Calculated properties

ZrTeO₅ in C2/c, free carriers (electrons) by r2SCAN + spin-orbit coupling => maximum power factor divided by relaxation time at 300 K 3.7 ×10¹⁰ W/(m K² s), maximum power factor divided by relaxation time at 600 K 10 ×10¹⁰ W/(m K² s), maximum power factor divided by relaxation time at 900 K 21 ×10¹⁰ W/(m K² s)
rubidium indium telluride (RbInTe₂) in I4/mcm, free carriers (electrons) by r2SCAN + spin-orbit coupling => peak thermoelectric power factor per relaxation time at 300 K for a thermopower magnitude of 100 μV/K or more 2.6 ×10¹⁰ W/(m K² s), peak thermoelectric power factor per relaxation time at 600 K for a thermopower magnitude of 100 μV/K or more 23 ×10¹⁰ W/(m K² s)